First-principles data

r²SCAN+U predicts that RbLaPuCl6 (space group P-31c) has a site moments (La) of 0.06 μB and a site moments (Pu) of 5.43 μB. r²SCAN predicts that Na3MnCr3S8 (space group R-3m) has a site moments (Mn) of 3.20 μB and a site moments (Cr) of 2.77 μB. r²SCAN+rVV10 gives Na3Bi2MnSe6 (space group P-1) a site moments (Mn) of 3.93 μB. r²SCAN gives MnCoNiSi (space group F-43m) a site moments (Mn) of 3.55 μB, a site moments (Co) of 1.53 μB and a site moments (Ni) of 0.76 μB. r²SCAN gives VFe4Co (space group P4/mmm) a site moments (V) of -1.42 μB and a site moments (Co) of 1.94 μB. r²SCAN+U gives Ni2Fe3P6TeO24 (space group R3) a site moments (Te) of 0.12 μB. r²SCAN+U gives Sr2CoPtO6 (space group P2_1/c) a site moments (Co) of 2.91 μB and a site moments (Pt) of 0.42 μB. r²SCAN+U+rVV10 predicts that Cs2LiNiCl6 (space group P-3m1) has a site moments (Ni) of 1.34 μB and a site moments (Cl) of -0.05 μB. r²SCAN gives CaRhP2O7 (space group Imma) a site moments (Rh) of 0.20 μB. r²SCAN predicts that Zr4Fe2Ga5 (space group P2/m) has a site moments (Fe) of 2.05 μB. r²SCAN gives Mg3CoNi2 (space group Fd-3m) a site moments (Co) of 1.84 μB. r²SCAN+U+rVV10 gives potassium tetrachlorochromate(II) (space group I4/mmm) a site moments (Cr) of 3.50 μB.